Computed values

* CdHgSSe in P3m1, No. 156: r²SCAN volume of the unit cell (4 atoms) 110.2 Å³
* LaMn₂Ge₂ in I4/mmm, No. 139: r²SCAN unit-cell volume 197.3 Å³, number of atoms in the cell 10
* Mg₄Nb₂O₉ in P3̄c1, No. 165: HSEsol volume of the unit cell 315.3 Å³, number of formula units Z 2
* ScNbCo₂Sb₂ in R3m, No. 160: GGA-PBE unit cell volume (hexagonal axes, 18 atoms) 328.4 Å³